YCrWO6 (P-31c)
functional: hybrid DFT (HSE06)
theoretical least direct gap: 3.85 eV
theoretical band gap with spin-orbit coupling: 3.60 eV

IrPTe (#61), As_P, at the allowed chemical potentials that minimize its formation energy
functional: r2SCAN with HSE06 band edges
formation energy with Fermi level at valence band top (charge 0): 0.03 eV

ZrIr (Cmcm)
functional: DFT (r2SCAN)
percent change of axes for 1 percent of volume (a): 0.38
percent change of axes for 1 percent of volume (b): 0.38
percent change of axes for 1 percent of volume (c): 0.25

Fe2ScVO6 (R3), start: HSE06
functional: G0W0 from HSE06
band gap by G0W0 from HSE06: 2.22 eV
least direct gap within one spin by G0W0 from HSE06: 2.25 eV
splitting of the conduction edge between the spins by G0W0 from HSE06: 1.89 eV
splitting of the valence edge between the spins by G0W0 from HSE06: 1.71 eV

Sc₂ReRu(100) surface (#225)
functional: DFT (r2SCAN)
work function: 3.16 eV

AgHfTeO₆ (#15)
functional: DFT (r2SCAN)
elastic constant (C46): 0.7 GPa

Be₂PCl(100) surface (#33)
functional: DFT (r2SCAN)
surface ionization energy: 5.96 eV

SrPd₂As₂P₂ (#71)
functional: DFT (r2SCAN)
density: 5.718 g/cm³
mean distance to the nearest neighbour: 2.469 Å
lattice constant a: 5.732 Å
lattice constant b: 7.101 Å
lattice constant c: 7.309 Å
mean distance from P to its 4 nearest neighbours: 2.339 Å

CsZnScS₃ (#63)
functional: hybrid DFT (HSE06)
theoretical band gap: 3.18 eV

C₁₂H₂₂BN (#4)
functional: r2SCAN + SOC
valence spin splitting: 0.00 meV
conduction spin splitting: 0.00 meV

MnPt₄Zn₅ (#51)
functional: DFT (r2SCAN)
volume: 14.2 Å³/atom

AlSnO₃ (#162)
functional: DFT (r2SCAN)
mean electron mass: 0.37 m_e